Simulation summary

Within DFT-PBEsol, Fe$_8$ZrHf$_3$ [R3m] is found to have a unit-cell volume (hexagonal axes) of 491.1 Å³ and a number of formula units Z of 3.
Ir$_2$TaSc [Pm] was studied in DFT-PBEsol, where its cell volume V equals 64.40 Å³ and its number of formula units Z equals 1.
Within MACE-MPA-0 (machine-learned potential), AgBaP [Cmcm] is found to have a cell volume (Z = 4) of 315.9 Å³.
V$_3$NbSe$_8$ [P$\bar{6}$m2] was studied in r2SCAN+rVV10, where its volume of the unit cell (Z = 1) equals 251.8 Å³.
InSc$_4$N$_5$ [C2/m] was studied in PET-MAD-S 1.6+D3(BJ) (machine-learned potential), where its unit cell volume equals 228.3 Å³ and its number of formula units Z equals 2.
Ca$_4$GeS$_5$ [Imm2] was studied in DFT-HSE06, where its conventional cell volume equals 455.0 Å³ and its number of formula units Z equals 2.
Within vdW-DF-C09, Ga$_2$Se$_3$ [R$\bar{3}$m] is found to have a volume of the conventional unit cell (hexagonal axes) of 325.6 Å³, a number of formula units Z of 3 and a volume per atom of 21.70 Å³.
Within DFT-HSE06, VSc$_2$AsO$_8$ [I$\bar{4}$m2] is found to have a volume of the unit cell of 280.0 Å³ and a number of atoms in the cell of 24.
Within DFT (LDA), Bi$_8$Te$_9$ [R$\bar{3}$m] is found to have a volume of the unit cell (hexagonal axes, 51 atoms) of 1697 Å³.
W$_2$Li$_2$O$_7$ [C2] was studied in r2SCANh, where its volume of the unit cell equals 264.0 Å³, its number of atoms in the cell equals 22 and its volume per atom equals 12.00 Å³.
MgTl$_2$O$_4$ [P4$_1$22] was studied in DFT-HSE06, where its cell volume equals 377.7 Å³, its number of formula units Z equals 4 and its volume per atom equals 13.49 Å³.
Zn2InBi2 [I4/mmm] was studied in DFT (LDA), where its conventional cell volume (Z = 2) equals 246.8 Å³ and its volume per atom equals 24.68 Å³.